Mg3Ti2VN6 [P-1] was studied in r²SCAN, where its distance between the nearest vanadium and nitrogen atoms equals 1.90 angstrom, its distance between the nearest titanium and nitrogen atoms equals 1.93 angstrom and its distance between the nearest magnesium and nitrogen atoms equals 2.16 angstrom.
Ga3Al [Imm2] was studied in r²SCAN, where its distance between the nearest gallium and aluminum atoms equals 2.77 angstrom and its minimum Ga–Ga interatomic distance equals 2.85 angstrom.
Within r²SCAN+U, Ba3Fe2O6 [I4/mmm] is found to have a distance between the nearest iron and oxygen atoms of 1.89 angstrom and a distance between the nearest barium and oxygen atoms of 2.74 angstrom.
Within r²SCAN, Cr4GeSe8 [R-3m] is found to have a distance between the nearest chromium and selenium atoms of 2.52 angstrom and a distance between the nearest germanium and selenium atoms of 2.71 angstrom.
Mg5CuAg6 [Immm] was studied in r²SCAN, where its distance between the nearest copper and silver atoms equals 2.70 angstrom and its distance between the nearest magnesium and silver atoms equals 2.78 angstrom.
Within r²SCAN, Rb4P2S6·6H2O [P21/c] is found to have a distance between the nearest hydrogen and oxygen atoms of 0.98 angstrom, a distance between the nearest phosphorus and sulfur atoms of 2.03 angstrom and a distance between the nearest rubidium and oxygen atoms of 2.89 angstrom.
Ge3N4 [I-43d] was studied in r²SCAN, where its distance between the nearest germanium and nitrogen atoms equals 1.85 angstrom.
Within r²SCAN+U, Na3Cr(AsO4)(CO3) [P21/m] is found to have a distance between the nearest carbon and oxygen atoms of 1.28 angstrom, a distance between the nearest arsenic and oxygen atoms of 1.67 angstrom, a distance between the nearest chromium and oxygen atoms of 2.05 angstrom and a distance between the nearest sodium and oxygen atoms of 2.26 angstrom.
Y3Pd12Al [P4/mmm] was studied in r²SCAN, where its distance between the nearest palladium and aluminum atoms equals 2.69 angstrom, its minimum Pd–Pd interatomic distance equals 2.69 angstrom and its distance between the nearest yttrium and palladium atoms equals 2.88 angstrom.
PdBr4Cl [P-1] was studied in r²SCAN+rVV10, where its distance between the nearest bromine and chlorine atoms equals 2.22 angstrom and its distance between the nearest palladium and bromine atoms equals 2.46 angstrom.
AcScF6 [R-3] was studied in r²SCAN, where its distance between the nearest scandium and fluorine atoms equals 2.02 angstrom and its distance between the nearest actinium and fluorine atoms equals 2.42 angstrom.
Within r²SCAN+rVV10, Na2SnGeP2 [P3m1] is found to have a distance between the nearest germanium and phosphorus atoms of 2.46 angstrom, a distance between the nearest tin and phosphorus atoms of 2.56 angstrom and a distance between the nearest sodium and phosphorus atoms of 2.93 angstrom.
Within r²SCAN+rVV10, NaAcSe2 [I41/amd] is found to have a distance between the nearest actinium and selenium atoms of 3.09 angstrom and a distance between the nearest sodium and selenium atoms of 3.09 angstrom.
Within r²SCAN+rVV10, KLuMgTe3 [Cmcm] is found to have a distance between the nearest magnesium and tellurium atoms of 2.73 angstrom, a distance between the nearest lutetium and tellurium atoms of 3.05 angstrom and a distance between the nearest potassium and tellurium atoms of 3.53 angstrom.
ScZr2PdCu2Al3 [Amm2] was studied in r²SCAN, where its distance between the nearest copper and aluminum atoms equals 2.50 angstrom, its distance between the nearest palladium and aluminum atoms equals 2.60 angstrom, its distance between the nearest scandium and palladium atoms equals 2.75 angstrom and its distance between the nearest zirconium and palladium atoms equals 2.79 angstrom.
Within r²SCAN+rVV10, Fr2KGdAt6 [Fm-3m] is found to have a distance between the nearest gadolinium and astatine atoms of 3.10 angstrom, a distance between the nearest potassium and astatine atoms of 3.34 angstrom and a distance between the nearest francium and astatine atoms of 4.56 angstrom.
Ti2Au3Zn [P-3m1] was studied in r²SCAN, where its distance between the nearest titanium and gold atoms equals 2.65 angstrom and its distance between the nearest gold and zinc atoms equals 2.67 angstrom.
Within r²SCAN+rVV10, SrZrSb [P4/nmm] is found to have a distance between the nearest zirconium and antimony atoms of 3.06 angstrom and a distance between the nearest strontium and antimony atoms of 3.29 angstrom.
AgGa6Al3 [Cmc21] was studied in r²SCAN, where its distance between the nearest gallium and aluminum atoms equals 2.52 angstrom, its distance between the nearest silver and gallium atoms equals 2.59 angstrom and its minimum Ga–Ga interatomic distance equals 2.60 angstrom.
Within r²SCAN+U, Ce6WO12 [R-3] is found to have a distance between the nearest tungsten and oxygen atoms of 2.01 angstrom and a distance between the nearest cerium and oxygen atoms of 2.28 angstrom.
ScBr3 [C2/m] was studied in r²SCAN+rVV10, where its distance between the nearest scandium and bromine atoms equals 2.64 angstrom.
Within r²SCAN, PaNH2 [Pmmn] is found to have a minimum H–H interatomic distance of 1.97 angstrom, a distance between the nearest protactinium and hydrogen atoms of 2.25 angstrom and a distance between the nearest protactinium and nitrogen atoms of 2.31 angstrom.
La5Ru2Au2 [Cmce] was studied in r²SCAN, where its distance between the nearest lanthanum and ruthenium atoms equals 2.85 angstrom and its distance between the nearest lanthanum and gold atoms equals 3.17 angstrom.
Pt2PdSn [P4/mmm] was studied in r²SCAN, where its distance between the nearest palladium and tin atoms equals 2.84 angstrom and its minimum Pt–Pt interatomic distance equals 2.84 angstrom.
Within r²SCAN, Ba3Ni4In4 [I-43m] is found to have a minimum Ni–Ni interatomic distance of 2.49 angstrom, a distance between the nearest nickel and indium atoms of 2.64 angstrom and a distance between the nearest barium and indium atoms of 3.35 angstrom.
Within r²SCAN, VMn5Ru6 [Cmmm] is found to have a distance between the nearest vanadium and ruthenium atoms of 2.57 angstrom and a distance between the nearest manganese and ruthenium atoms of 2.58 angstrom.
Within r²SCAN, YbCuW2O8 [P2/c] is found to have a distance between the nearest tungsten and oxygen atoms of 1.78 angstrom, a distance between the nearest copper and oxygen atoms of 2.01 angstrom and a distance between the nearest ytterbium and oxygen atoms of 2.23 angstrom.
Mg2Ta2O7 [P-1] was studied in r²SCAN, where its distance between the nearest tantalum and oxygen atoms equals 1.87 angstrom and its distance between the nearest magnesium and oxygen atoms equals 1.96 angstrom.
Within r²SCAN, PdSb [P21/m] is found to have a distance between the nearest palladium and antimony atoms of 2.76 angstrom.
Na2TbPuTe4 [P2/m] was studied in r²SCAN+rVV10, where its distance between the nearest terbium and tellurium atoms equals 3.09 angstrom, its distance between the nearest plutonium and tellurium atoms equals 3.13 angstrom and its distance between the nearest sodium and tellurium atoms equals 3.20 angstrom.
Within r²SCAN, Ta6ReTc [I4/mmm] is found to have a distance between the nearest tantalum and rhenium atoms of 2.76 angstrom, a distance between the nearest tantalum and technetium atoms of 2.76 angstrom and a minimum Ta–Ta interatomic distance of 2.85 angstrom.
SrPtZn2Sn [Imm2] was studied in r²SCAN, where its distance between the nearest platinum and zinc atoms equals 2.50 angstrom, its distance between the nearest platinum and tin atoms equals 2.67 angstrom and its distance between the nearest strontium and zinc atoms equals 3.36 angstrom.